Calculated properties

- trigonal AcH2I [P-3m1, trigonal]: r2SCAN+rVV10 monolayer ionization energy 6.69 eV, single-layer electron affinity 3.50 eV, monolayer thickness between outermost atomic centers 8.18 Å, lattice strain on going from bulk to free-standing monolayer 0.0 %, stacking period per layer in the parent crystal 11.63 Å, shortest interlayer contact 4.24 Å
- trigonal Fe2SnBr6Cl2 [P-3, trigonal]: r2SCAN+U+rVV10 monolayer ionization energy 7.48 eV, single-layer electron affinity 5.87 eV, monolayer thickness between outermost atomic centers 9.35 Å, lattice strain on going from bulk to free-standing monolayer 0.2 %, stacking period per layer in the parent crystal 9.44 Å, shortest interlayer contact 3.74 Å